Simulation summary

| crystal | space group | theory | result |
|---|---|---|---|
| Mo₂InKO₈ | Pnma, No. 62 | r²SCAN shifted to the HSE06 gap | refractive index n (λ → ∞) 1.90; ε_inf 3.61; n(589 nm) 1.94; Δn (long-wavelength limit) 0.039; birefringence at 589 nm 0.041; Abbe number (νd) 31 |
| VLa₂LiO₆ | P1̄, No. 2 | r²SCAN shifted to the HSE06 gap | refractive index n (λ → ∞) 1.99; ε_inf 3.98; n(589 nm) 2.04; Δn (long-wavelength limit) 0.071; birefringence at 589 nm 0.081; Abbe number (νd) 32 |
| Na₂S₃ | C2/c, No. 15 | r²SCAN shifted to the HSE06 gap | refractive index n (λ → ∞) 2.09; ε_inf 4.36; n(589 nm) 2.19; Δn (long-wavelength limit) 0.572; birefringence at 589 nm 0.669; E_onset (direct absorption, α = 1/μm) 3.05 eV |
| Ba₃OSe₂ | C2/c, No. 15 | r²SCAN+rVV10 shifted to the HSE06 gap | refractive index n (λ → ∞) 2.11; ε_inf 4.46; n(589 nm) 2.21; Δn (long-wavelength limit) 0.024; birefringence at 589 nm 0.031; Abbe number (νd) 15 |
| C10H20N4O4S | P-1 | r²SCAN+rVV10 shifted to the HSE06 gap | refractive index n (λ → ∞) 1.68; ε_inf 2.83; n(589 nm) 1.71; Δn (long-wavelength limit) 0.237; birefringence at 589 nm 0.262; Abbe number (νd) 34 |
| NaBC₆H₃F₅ | P2₁, No. 4 | r²SCAN+rVV10 shifted to the HSE06 gap | refractive index n (λ → ∞) 1.65; ε_inf 2.73; n(589 nm) 1.69; Δn (long-wavelength limit) 0.241; birefringence at 589 nm 0.265; Abbe number (νd) 29 |
| LiI·H₂O | Pmma, No. 51 | r²SCAN+rVV10 shifted to the HSE06 gap | refractive index n (λ → ∞) 1.83; ε_inf 3.34; n(589 nm) 1.87; Δn (long-wavelength limit) 0.074; birefringence at 589 nm 0.080; Abbe number (νd) 30 |
| BaSi(PO4)2 | R-3m | r²SCAN shifted to the HSE06 gap | refractive index n (λ → ∞) 1.62; ε_inf 2.64; n(589 nm) 1.63; Δn (long-wavelength limit) 0.019; birefringence at 589 nm 0.020; Abbe number (νd) 80 |
| YAgRbCl₆ | C2, No. 5 | r²SCAN+rVV10 shifted to the HSE06 gap | refractive index n (λ → ∞) 1.79; ε_inf 3.21; n(589 nm) 1.87; Δn (long-wavelength limit) 0.217; birefringence at 589 nm 0.481; E_onset (direct absorption, α = 1/μm) 1.73 eV |
| TlRb₃Te₄ | Immm, No. 71 | r²SCAN+rVV10 shifted to the HSE06 gap | refractive index n (λ → ∞) 2.61; ε_inf 6.83; Δn (long-wavelength limit) 1.221; birefringence at 589 nm 3.725; E_onset (direct absorption, α = 1/μm) 0.85 eV |
| SnCrMg₃₀O₃₂ | P4/mmm, No. 123 | r²SCAN+U shifted to the HSE06 gap | refractive index n (λ → ∞) 1.77; ε_inf 3.12; n(589 nm) 1.80; Δn (long-wavelength limit) 0.044; birefringence at 589 nm 0.065; Abbe number (νd) 26 |
| C₁₁H₁₆N₂O₃ | P1̄, No. 2 | r²SCAN+rVV10 shifted to the HSE06 gap | refractive index n (λ → ∞) 1.72; ε_inf 2.97; n(589 nm) 1.76; Δn (long-wavelength limit) 0.290; birefringence at 589 nm 0.344; Abbe number (νd) 23 |